First-principles data

Task: estimate the DFT (r2SCAN) result for CrMnRh2 intermetallic in Cmmm.
Answer: total magnetic moment per atom 0.00 Bohr magnetons per atom

Q: What does r²SCAN+rVV10 give for Sr8As5S in I-4?
A: The formation energy per atom is -1.50 eV atom⁻¹.

Task: estimate the DFT-PBEsol result for a (101) film of VCu2 (about 10 Å thick ({331} on the underlying cubic axes), with Ag for the outermost Cu).
Answer: N(E) within ~0.2 eV of EF 0.922 states/eV per atom, spin polarisation in the vicinity of the Fermi level 0.14 % and largest single-site spin moment (m_max) 0.394 μ_B

Q: What does hybrid DFT (HSE06) give for MgIrGa intermetallic in I4mm?
A: The compression modulus is 122 GPa.

Q: What does DFT-PBEsol give for Y3SiC in Pm-3m (constrained to the Sc3SiC lattice)?
A: The lowest zone-center optical phonon frequency (negative if imaginary) is 137.4 cm-1.

Task: estimate the DFT (r2SCAN) result for InGa2AlO6 (indium gallium aluminum oxide) in Pna2_1.
Answer: total magnetic moment per atom 0.00 Bohr magnetons per atom

Q: What does DFT (r2SCAN) give for Ti13W4N19 (titanium tungsten nitride) in P-3m1?
A: The D_calc is 7.45 g/cm3, the atomization energy per atom is 6.54 eV atom⁻¹ and the density of states at the Fermi energy is 0.35 per eV per atom.

Task: estimate the DFT (r2SCAN) result for the ZnS(001)/Ca interface.
Answer: energy per unit interface area -5.17 J/m²

Task: estimate the r²SCAN + spin-orbit coupling result for holes in ZnSc2O4 in Fd-3m.
Answer: S (600 K, doping 1e+18 cm⁻³) 783 μV/K, S (600 K, doping 1e+19 cm⁻³) 584 μV/K, S (600 K, doping 1e+20 cm⁻³) 387 μV/K and S (600 K, doping 1e+21 cm⁻³) 194 μV/K

Task: estimate the r²SCAN+U+rVV10 result for TiV2Cl6 (titanium vanadium chloride) in P-31m.
Answer: computed minimum direct band gap 2.23 eV

Q: What does DFT-PBEsol give for SnGe3S2Se2 in R3m ((0001)-plane biaxial strain: -1.5%)?
A: The lowest zone-center optical phonon frequency (negative if imaginary) is 55.61 cm-1.

Task: estimate the r²SCAN+U shifted to the HSE06 gap result for manganese tungsten oxide in C2/c.
Answer: direct-transition absorption onset at α = 1 × 10⁴ cm⁻¹ 3.36 eV, computed absorption threshold measured from the band-gap energy 0.07 eV, direct-transition absorption onset at α = 10 × 10⁴ cm⁻¹ 3.83 eV, α_dir(589 nm) 0.00 per μm and ideal solar cell efficiency η (thickness L = 0.5 μm, direct absorption) 1.8 %

Task: estimate the DFT (r2SCAN) result for Ag3HgVO4 (silver mercury vanadium oxide) in P1.
Answer: computed minimum direct band gap 1.82 eV

Task: estimate the DFT (r2SCAN) result for the (11-20) surface of Ba4SSe3 in R-3m (11.5 Å film).
Answer: valence band maximum below the vacuum level 3.91 eV

Task: estimate the PET-OMAD-S (machine-learned potential) result for In3P2As in P3m1.
Answer: mean atomic volume 26.3 Å³/atom

As measured, BaBr2·H2O (Pnma) has a density of 4.18 g/cm³.
Task: estimate the DFT (r2SCAN) result for BaBr2·H2O in Pnma.
Answer: shear modulus of elasticity 10.1 GPa, Young's modulus of elasticity 26.7 GPa, ν 0.33, D_calc 4.10 g/cm3, bulk modulus (K) 26.1 GPa and elastic anisotropy index Aᵁ 0.16

Task: estimate the hybrid DFT (HSE06) result for Cd4HgSTe4 in R3m.
Answer: mean atomic volume 33.3 Å³/atom

Q: What does r²SCAN+rVV10 give for HgBaGeSe4 in Ama2?
A: The occupation n_4p per Ge atom is 2.3, the occupation n_4p per Se atom is 4.8 and the barycentre of the filled part of the Se 4p band referenced to the valence band edge Ev is -1.95 eV.

Task: estimate the r²SCAN+U result for Ag2MnF6 (silver manganese fluoride) in P4_2/mnm.
Answer: electric field gradient Vzz at Ag -1.11 ×10²¹ V/m², EFG asymmetry (Ag) 0.28, electric field gradient Vzz at Mn -0.72 ×10²¹ V/m², EFG asymmetry (Mn) 0.85, absolute value of eQV_zz/h at the manganese nucleus 5.73 MHz and highest ν_NQR(Mn) 1.55 MHz

Task: estimate the DFT (r2SCAN) result for SrMn2P4 (strontium manganese phosphide) in I4/mmm.
Answer: Sr 4d partial density of states at the Fermi level per eV per Sr atom 0.14, Mn 3d partial density of states at the Fermi level per eV per Mn atom 0.66 and P 3p partial density of states at the Fermi level per eV per P atom 0.13

Task: estimate the DFT (r2SCAN) result for Ca3Pt3Cu in Cmcm.
Answer: colour parameter L* 73, CIE a* 5, CIELAB b* (+ yellow, − blue) 3 and C*ab 6

Q: What does DFT (r2SCAN) give for ZnY6Ge2S14 in P3?
A: The Fröhlich coupling constant α for electrons is 1.49, the electron polaron stabilization energy is 54 meV, the conduction-band polaron mass is 0.93 m₀, the Fröhlich α (holes) is 2.05 and the Eb (hole polaron) is 73 meV.

Task: estimate the DFT (r2SCAN) result for ZrTiCoPd intermetallic in P4mm.
Answer: average QTAIM atomic volume of Zr 15.3 Å^3, average QTAIM atomic volume of Ti 9.8 Å^3, average QTAIM atomic volume of Co 17.3 Å^3 and average QTAIM atomic volume of Pd 20.9 Å^3

Task: estimate the hybrid DFT (HSE06) result for CsZn2UCl8 (cesium zinc uranium chloride) in R-3.
Answer: size of the largest magnetic moment inside any uranium atomic sphere 2.73 μ_B

Q: What does r²SCAN+rVV10 give for manganese selenophosphate in C2/m (evaluated at temperature T = 300 K)?
A: The Λ_median of heat-carrying phonons is 48 nm, the median speed of heat-carrying phonons is 2.2 km s⁻¹ and the median relaxation time τ of the heat carriers is 19 ps.

Q: What does DFT (r2SCAN) give for Fe7MnBi4BaK3O20 in Pmm2?
A: The compression modulus is 128 GPa.

Q: What does r²SCAN+U give for Ba3ZnFe2O9 (barium zinc iron oxide) in P-3m1?
A: The Ba 5d partial density of states at the Fermi level per eV per Ba atom is 0.023, the Zn 3d partial density of states at the Fermi level per eV per Zn atom is 0.031, the Fe 3d partial density of states at the Fermi level per eV per Fe atom is 0.10 and the O 2p partial density of states at the Fermi level per eV per O atom is 0.53.

Task: estimate the DFT (r2SCAN) result for FrAcF4 in P4/mmm.
Answer: bandgap (r2SCAN, SOC not included) 6.21 eV

Task: estimate the r²SCAN+rVV10 result for a disordered solid solution of Ag0.375Cu0.625InSe2 in I-42d.
Answer: mean atomic volume 25.4 Å³/atom

Task: estimate the PBEsol+DMFT result for Pd2CaSiAs in I4mm.
Answer: computed bandgap 0.00 eV

Q: What does DFT (r2SCAN) give for Sc5Sb2P in Pnma?
A: The electric field gradient Vzz at Sb is -5.83 ×10²¹ V/m², the EFG asymmetry (Sb) is 0.59, the absolute value of eQV_zz/h at the antimony nucleus is 76.6 MHz, the highest ν_NQR(Sb) is 21.7 MHz, the electric field gradient Vzz at P is 1.97 ×10²¹ V/m² and the EFG asymmetry (P) is 0.60.

Task: estimate the DFT (r2SCAN) result for the (11-20) surface plane of Zr3Pt4 intermetallic in R-3 (terminated by 2 Pt over Zr).
Answer: electron work function 4.48 eV